* cubic PdIn in Pm-3m, +1.6% strain along [110], no Poisson relaxation: mBEEF N(E) within ~0.2 eV of E_F 0.313 states/eV per atom, mean Fermi speed 11.09 10⁵ m/s, strain energy 2.170 meV atom⁻¹, axial stress under uniaxial loading (tensile positive) 2.870 GPa
* tetragonal YPdAl5 in P4/mmm, +1% axial strain in the [100] direction: rVV10 N(E) within ~0.2 eV of E_F 0.317 states/eV per atom, strain energy 0.831 meV atom⁻¹, axial stress under uniaxial loading (tensile positive) 1.503 GPa
* trigonal Ti6In2N in P-3m1: SOGGA N(E) within ~0.2 eV of E_F 1.201 states/eV per atom
* monoclinic La2Co2Ge2N in C2/m, (010)-oriented surface, 7.9 Å slab: r²SCAN N(E) within ~0.2 eV of E_F 0.776 states/eV per atom
* rhombohedral WMoN2 in R-3m: GGA-PBEsol N(E) within ~0.2 eV of E_F 0.753 states/eV per atom, mean Fermi speed 5.058 10⁵ m/s
* MgLaCu2 in P63/mmc, (10-10) surface, 11.9 Å film: HSE N(E) within ~0.2 eV of E_F 0.694 states/eV per atom
* orthorhombic Sr2PdAuIn4 in Amm2: r²SCAN+rVV10 N(E) within ~0.2 eV of E_F 0.387 states/eV per atom
* Na in Im-3m: LDA N(E) within ~0.2 eV of E_F 0.448 states/eV per atom, mean Fermi speed 10.99 10⁵ m/s, modulus of rigidity (Hill average) 4.28 GPa, Hill Young's modulus E_H 11.23 GPa, elastic constant C11 12.24 GPa, elastic constant C12 8.85 GPa [measured: shear modulus = 2.53 GPa (bcc, 298 K), Young's modulus = 6.8 GPa (bcc), C11 = 7.39 GPa (bcc, single crystal), C12 = 6.2 GPa (300 K)]